We ran r2SCAN + SOC on AgNi2CoN in P4/mmm and found that its orbital moments (spins along c, Co) is 0.125 μB, its orbital moments (spins along c, Ni) is 0.041 μB, its orbital moments (spins along c, Ag) is -0.002 μB, its orbital moments (spins along c, N) is -0.001 μB, its orbital moments (spins along a, Co) is 0.041 μB and its orbital moments (spins along a, Ni) is 0.031 μB.
When the (20-23) face of ZnNi3Mg2 in P6_3/mmc (spin-restricted) is calculated with r2SCAN, the surface energy is 1.63 J/m².
When S-site O (O_S) in Pt2CuS4 in P2/m (2n position, fractional coordinates 0.24, 0.5, 0.78, growth limit with the lowest E_form for this defect) is calculated with r2SCAN with HSE06 band edges, the formation energy with Fermi level at valence band top (charge 0) is 1.40 eV.
When GaYO3 in R-3 is calculated with DD-RSH-CAM with spin-orbit coupling, the calculated excess of the least direct gap over the band gap by DD-RSH-CAM is 0.28 eV.